Calculated properties

[r²SCAN with HSE06 band edges] BaV8O21 (P-1), F on O's site, site 2i at 0.32 0.69 0.74, in the growth that favours it most (remark: further charges may be stable): formation energy in the +1 charge state with the Fermi level at the valence band maximum = -2.34 eV
[r²SCAN+rVV10 with HSE06 band edges] Hg₂P₂Se₆ (C2/c), Se-site N, Wyckoff position 8f (0.13, 0.2, 0.61), at the chemical potential limit most favorable to the defect (remark: further charges may be stable): formation energy in the 0 charge state with the Fermi level at the valence band maximum = 2.83 eV, formation energy in the -1 charge state with the Fermi level at the valence band maximum = 3.25 eV